Simulation summary

crystal & symmetry & theory & result \\
\hline
TaNb2Rh5 & Pbam, No. 55 & r2SCAN meta-GGA & volume 15.2 Å³/atom \\
C6H4ClNO3 & P2_1/c, No. 14 & r²SCAN+rVV10 shifted to the HSE06 gap & refractive index at long wavelengths 1.83; electronic permittivity 3.33; refractive index at 589 nm 1.89; birefringence at long wavelengths 0.541; birefringence at 589 nm 0.626; Abbe number 17 \\
V2WCr3 & Cmmm, No. 65 & r2SCAN meta-GGA & mean Bader basin volume (V) 11.2 Å³; mean Bader basin volume (W) 17.8 Å³; mean Bader basin volume (Cr) 12.7 Å³ \\
Fe2TaTe3 & P2_1/m, No. 11 & r²SCAN+rVV10 & plasma frequency 1.62 eV; rms Fermi velocity 3.48 ×10⁵ m/s; resistivity times mean free path 70.4 ×10⁻¹⁶ Ω m²; lowest plasma frequency 0.64 eV; highest plasma frequency 2.54 eV; resistivity times mean free path along best axis 30.5 ×10⁻¹⁶ Ω m² \\
Ag3Au4Zn2 & C2/m, No. 12 & r2SCAN meta-GGA & plasma frequency 7.65 eV; rms Fermi velocity 12.5 ×10⁵ m/s; resistivity times mean free path 10.9 ×10⁻¹⁶ Ω m²; lowest plasma frequency 7.02 eV; highest plasma frequency 8.22 eV; resistivity times mean free path along best axis 9.40 ×10⁻¹⁶ Ω m² \\
Sc2Hf2Zr5 & C2/m, No. 12 & r2SCAN meta-GGA & states at the Fermi level per eV per atom of its element (Sc 3d) 1.05; states at the Fermi level per eV per atom of its element (Hf 5d) 0.98; states at the Fermi level per eV per atom of its element (Zr 4d) 1.26 \\
Ga4Sb2O9 & Pbam, No. 55 & r2SCAN meta-GGA & shear modulus 59.2 GPa; Young's modulus 150 GPa; Poisson ratio 0.27; density 5.77 g/cm³; hydrostatic bulk modulus 106 GPa; universal anisotropy index 0.43 \\
CuGa2AsTe2 & I-4m2 & r2SCAN meta-GGA & calculated band gap 0.32 eV \\